Computed values

[r2SCAN+rVV10] tetragonal LaCeO₂I₂ (space group P4mm): lanthanum electric field gradient (Vzz) = 10.5 ×10²¹ V/m², quadrupole asymmetry parameter for lanthanum = 0.09, La quadrupolar coupling magnitude = 52.4 MHz, highest ν_NQR(La) = 11.2 MHz, oxygen electric field gradient (Vzz) = -0.53 ×10²¹ V/m², quadrupole asymmetry parameter for oxygen = 0.15
[GGA-PBEsol] BaTaS3 (space group P63/mmc): incompressibility = 57 GPa
[r²SCAN] orthorhombic DyAsS (space group Pnma): incompressibility = 91 GPa
[r2SCAN+rVV10] Li2SnI6 (space group P-31c): cell volume per atom = 34 A^3/atom